Computed values

Q: What does r2SCAN give for Sc8Cu2Zn (space group C2/m, no. 12)?
A: The number of interstitial electrons per formula unit is 0.41.

Task: estimate the r2SCAN+rVV10 result for Sr2CaZn2Ge2 (space group R-3m).
Answer: number of interstitial electrons per formula unit 0.53